{"formula": "Na₃Cu₃P₂ (sodium copper phosphide)", "sg": "R3̄m, no. 166", "xc": "r2SCAN+rVV10", "density [g/cm³]": 3.71, "energy above competing phases [meV/atom]": -8, "cohesive energy [eV/atom]": 3.24}
{"formula": "KVBr₆ (potassium vanadium bromide)", "sg": "I4̄, no. 82", "xc": "r2SCAN, of the electrons alone, at long wavelengths", "birefringence": 0.510, "refractive index": 2.900}
{"formula": "CsPbBiS₃ (cesium lead bismuth sulfide)", "sg": "P2₁/m, no. 11", "xc": "r2SCAN, of the electrons alone, at long wavelengths", "birefringence": 0.587, "refractive index": 2.862}
{"formula": "MgO (magnesium oxide)", "case": "under biaxial strain of +2% in the (111) plane, other dimensions fixed", "xc": "HSE06@PBE", "theoretical band gap [eV]": 6.01, "measured": "unstrained MgO (Fm-3m): band gap 7.7 eV (direct, optical)"}
{"formula": "MgGeP₂", "sg": "P3m1, no. 156", "xc": "r2SCAN", "remark": "doubtful", "formation energy [eV/atom]": -0.24}
{"formula": "Co-Ni-Al compound CoNiAl₂", "sg": "P2₁, no. 4", "case": "(100) face, d_slab = 13.7 Å", "xc": "r2SCAN", "surface energy [J/m2]": 2.00}
{"formula": "PtTiSe₂Te₂", "case": "atomically thin sheet, uniaxial strain of +2% parallel to the shortest primitive vector", "xc": "r2SCAN", "energy relative to the unstrained cell [meV/atom]": 2.559, "uniaxial stress, positive in tension [N/m]": 1.182}
{"formula": "TlIrO₃ (thallium iridium oxide)", "sg": "R3̄, no. 148", "xc": "r2SCAN, from the optical spectrum", "plasma energy of the free electrons [eV]": 1.06}
{"formula": "Mg2PoTe", "sg": "I-42d", "xc": "HSE06 with spin-orbit coupling", "theoretical band gap [eV]": 1.97}
{"formula": "Ag₃VF₆ (silver vanadium fluoride)", "sg": "C2/m, no. 12", "xc": "r2SCAN+U", "remark": "the magnetic order is undecided", "largest atomic moment [μB]": 1.54, "magnetisation [T]": 0.16, "lead of parallel spins over the best other order [meV per magnetic atom]": 0.0}
{"formula": "Na4Al3Si3O12Br", "sg": "P-43n", "xc": "r2SCAN", "theoretical band gap [eV]": 5.31}
{"formula": "NbBe₇O₉F", "sg": "P2, no. 3", "xc": "LDA", "magnetic moment [μB/atom]": 0.00}
{"formula": "fluorite-type In₂Au", "case": "under biaxial strain of +3% in the (111) plane, other dimensions fixed", "xc": "PBEsol", "mean distance to the nearest neighbour [Å]": 2.856, "shortest distance from In to its first shell of neighbours [Å]": 2.856, "longest distance from In to its first shell of neighbours [Å]": 2.902}
{"formula": "Li-Sr-Bi compound LiSrBi", "sg": "F4̄3m, no. 216", "xc": "r2SCAN+rVV10", "density [g/cm³]": 4.79, "cohesive energy [eV/atom]": 2.88}
{"formula": "zinc-blende BAs", "xc": "PBE", "electron effective mass [m_e]": 0.29}
{"formula": "K₂SnF₆ (potassium tin fluoride)", "sg": "P4₂/mnm, no. 136", "xc": "a symmetry test for piezoelectricity", "size of the longitudinal piezoelectric coefficient d along c [pC/N]": 0.0, "largest coupling of a longitudinal thickness vibration [%]": 0.0, "largest longitudinal piezoelectric strain coefficient [pC/N]": 0.0, "largest longitudinal piezoelectric stress coefficient [C/m²]": 0.00, "largest transverse coefficient e31,f of a clamped film [C/m²]": 0.00, "largest longitudinal piezoelectric voltage coefficient [mV m/N]": 0}